Simulation summary

At the DFT-r2SCAN level, LaPd₄Sn₂ (No. 140) shows a shear modulus of 24.1 GPa, a Young's modulus of 67.8 GPa, a lateral contraction ratio ν of 0.41, a density of 9.51 g/cc, a bulk modulus B of 123 GPa and an elastic anisotropy (universal index) of 1.1.
At the DFT-r2SCAN level, Y₈SiSe₄S₃ (No. 166) shows a shear modulus of 51.3 GPa, a Young's modulus of 128 GPa, a lateral contraction ratio ν of 0.25, a density of 5.18 g/cc, a bulk modulus B of 84.4 GPa and an elastic anisotropy (universal index) of 1.1.
At the DFT-r2SCAN level, Zr₃MoAl₈ (No. 160) shows a shear modulus of 95.7 GPa, a Young's modulus of 231 GPa, a lateral contraction ratio ν of 0.21, a density of 4.82 g/cc, a bulk modulus B of 131 GPa and an elastic anisotropy (universal index) of 0.01.
According to r2SCAN+rVV10, YO(NO₃) (yttrium oxynitrate) (No. 54) has a shear modulus of 42.3 GPa, a Young's modulus of 104 GPa, a lateral contraction ratio ν of 0.23, a density of 4.06 g/cc, a bulk modulus B of 57.9 GPa and an elastic anisotropy (universal index) of 1.1.